ScZr4In [Cmmm]; r2SCAN; saturation magnetisation μ_0M_s 0.069 T; spin polarization at the Fermi level 21 %
C4H4Mn3O10P2 [P-1]; r2SCAN+U+rVV10; saturation magnetisation μ_0M_s 0.24 T